Within r2SCAN+rVV10, Sr2VS4 (Pnn2) (300 K) is found to have a κL along a of 0.72 W/(m·K), a b-direction phonon thermal conductivity kph of 0.69 W/(m·K) and a c-axis lattice thermal conductivity of 0.64 W/(m·K).
Within r2SCAN+rVV10, La6SbAs3Te2 (C2/m) is found to have an EFG Vzz (Sb) of 1.57 ×10²¹ V/m², an antimony electric field gradient (EFG) asymmetry parameter of 0.05, a magnitude of e²qQ/h at the Sb site of 20.6 MHz, a highest nuclear quadrupole resonance frequency of antimony of 6.18 MHz, an EFG Vzz (Te) of -1.27 ×10²¹ V/m² and a tellurium electric field gradient (EFG) asymmetry parameter of 0.67.
Within r²SCAN, HfNbO4 (P2_1/c) (remark: has imaginary modes) is found to have a wavenumber of the most imaginary phonon mode of -31 cm⁻¹.
CaCu5-type EuCu5 was studied in r²SCAN, where its bulk modulus B0 equals 102 GPa.